Simulation summary

Compound	Case	Method	Surface energy of the lowest termination of (101) [J/m²]
orthorhombic Gd2O5Ti	face: (1 0 1)	r²SCAN+rVV10	1.32